formula	symmetry	functional	result
CoPd2Se6	C2/m	r2SCAN+rVV10	Re(ε) at 633 nm 4.9; ε″(633 nm) 21
La2Pd3Au	Fmmm	DFT (r2SCAN)	abs. cross section per particle volume (small sphere in water, 400–700 nm) 15 μm²/μm³; abs. cross section per particle volume (small sphere in water, 700–1350 nm) 7.4 μm²/μm³
C12H16Cs2N12O16Zn	C2/m	r2SCAN+rVV10	E_form -0.89 eV/atom
ScPd2AuZn2	P-3m1	DFT (r2SCAN)	number of electrons in occupied 3d states per Sc atom 1.9; centre of gravity of the occupied Sc 3d states with respect to the Fermi energy -2.92 eV; number of electrons in occupied 4d states per Pd atom 9.4; centre of gravity of the occupied Pd 4d states with respect to the Fermi energy -3.34 eV; number of electrons in occupied 5d states per Au atom 9.7; centre of gravity of the occupied Au 5d states with respect to the Fermi energy -5.25 eV